{"formula": "glassy Hf0.58Si0.42O1.825N0.117", "xc": "r2SCAN+rVV10", "remark": "a learned potential made the glass", "mass density (ρ) [g cm⁻³]": 6.421, "E-modulus [GPa]": 121.454, "average number of nearest neighbors per cation": 5.244, "mean nearest-neighbour bond distance [Å]": 1.957, "formation energy per atom [eV atom⁻¹]": -3.237}
{"formula": "orthorhombic Cs2Rb6TeSe3", "sg": "Fmm2", "xc": "N12", "heat of formation [eV atom⁻¹]": -0.90}
{"formula": "triclinic Gd2W2O9", "sg": "P-1", "xc": "r2SCAN", "one-dimensional rms displacement of Gd atoms at 0 K [Å]": 0.032, "one-dimensional rms displacement of W atoms at 0 K [Å]": 0.027, "one-dimensional rms displacement of O atoms at 0 K [Å]": 0.057}
{"formula": "triclinic BaMgMoO5", "sg": "P-1", "xc": "r2SCAN", "V/N [A^3/atom]": 16.4}